ZrCo3Si2 (space group No. 191) | r2SCAN | average Bader volume of Zr: 13.4 Å³ | average Bader volume of Co: 12.9 Å³ | average Bader volume of Si: 11.6 Å³
C5H8CuO5 (space group No. 14) | r2SCAN+rVV10 | average Bader volume of Cu: 10.2 Å³ | average Bader volume of H: 5.2 Å³ | average Bader volume of C: 7.0 Å³ | average Bader volume of O: 15.0 Å³
V2WMo3 (space group Cmmm) | r2SCAN | average Bader volume of V: 10.9 Å³ | average Bader volume of W: 18.5 Å³ | average Bader volume of Mo: 16.3 Å³
K3Li(SeO3)2 (space group P-3m1) | r2SCAN | average Bader volume of K: 18.9 Å³ | average Bader volume of Li: 3.8 Å³ | average Bader volume of Se: 19.1 Å³ | average Bader volume of O: 16.7 Å³
SmCo4B (space group P6/mmm) | r2SCAN | average Bader volume of Sm: 16.4 Å³ | average Bader volume of Co: 12.6 Å³ | average Bader volume of B: 8.4 Å³
In3SbTe6 (space group P21/m) | r2SCAN+rVV10 | average Bader volume of In: 21.8 Å³ | average Bader volume of Sb: 27.7 Å³ | average Bader volume of Te: 38.8 Å³
Y11Pt4Zn9 (space group No. 65) | r2SCAN | average Bader volume of Y: 16.6 Å³ | average Bader volume of Pt: 28.4 Å³ | average Bader volume of Zn: 25.7 Å³
C14H26CdN2O12 (space group No. 2) | r2SCAN+rVV10 | average Bader volume of N: 13.8 Å³ | average Bader volume of H: 3.5 Å³ | average Bader volume of Cd: 14.7 Å³ | average Bader volume of C: 9.3 Å³ | average Bader volume of O: 18.1 Å³
IrCuSn4 (space group No. 141) | r2SCAN | average Bader volume of Ir: 24.2 Å³ | average Bader volume of Cu: 16.0 Å³ | average Bader volume of Sn: 22.5 Å³
YWO4 (space group No. 65) | r2SCAN+U | average Bader volume of Y: 12.2 Å³ | average Bader volume of W: 10.5 Å³ | average Bader volume of O: 13.9 Å³
BaNd2FeS5 (space group I4/mcm) | r2SCAN | average Bader volume of Ba: 25.9 Å³ | average Bader volume of Nd: 18.5 Å³ | average Bader volume of Fe: 12.3 Å³ | average Bader volume of S: 27.0 Å³
Ho2Ge2O7 (space group No. 92) | r2SCAN | average Bader volume of Ho: 12.9 Å³ | average Bader volume of Ge: 7.9 Å³ | average Bader volume of O: 14.3 Å³